DFT results

We ran HSE06+D3 on BiInF$_8$ (#2) and found that its unit cell volume is 622.4 Å³, its number of formula units Z is 4 and its volume per atom is 15.56 Å³.

When AcPd$_4$Cd (#216) is calculated with DFT-r2SCAN, the unit cell volume (Z = 4) is 466.8 Å³ and the volume per atom is 19.45 Å³.

When ordered In$_{0.6}$Al$_{0.4}$As$_{0.6}$Sb$_{0.4}$ (#160) is calculated with DFT-PBEsol, the unit cell volume (hexagonal axes, 30 atoms) is 855.1 Å³.

We ran DFT-PBEsol on VTa$_2$TiN$_4$ (#156) and found that its unit cell volume (8 atoms) is 79.03 Å³.